Computed values

Si5Zn3 (R-3m, #166) | PBEsol | volume of the unit cell (hexagonal axes, Z = 3): 373.0 Å³
AgF2Li (I4_1/amd, #141) | PET-MAD-S 1.6 (machine-learned potential) | volume of the conventional unit cell: 194.1 Å³ | number of atoms in the cell: 16 | volume per atom: 12.13 Å³
Ca2Li3PaSe6 (C2/m, #12) | r2SCAN | cell volume: 569.8 Å³ | number of atoms in the cell: 24
CuS2Tb (P2_1/c, #14) | r2SCAN | volume of the conventional unit cell: 298.4 Å³ | number of atoms in the cell: 16 | volume per atom: 18.65 Å³